First-principles data

Task: estimate the RPBE result for gallium arsenide.
Answer: unit cell volume 200.5 Å³, number of atoms in the cell 8 and volume per atom 25.06 Å³

Q: What does PET-MAD-S 1.6 (machine-learned potential) give for LaPt4Zn (P-6m2)?
A: The unit-cell volume is 110.8 Å³, the number of formula units Z is 1 and the volume per atom is 18.47 Å³.

Task: estimate the MACE-MPA-0 (machine-learned potential) result for trigonal lanthanum aluminum scandium oxide LaAl2ScO6 (P3m1).
Answer: cell volume V (Z = 1) 113.1 Å³

Task: estimate the MACE-MPA-0 (machine-learned potential) result for triclinic cadmium magnesium zinc oxide CdMgZnO3 (P1).
Answer: volume of the conventional unit cell 165.0 Å³ and number of atoms in the cell 12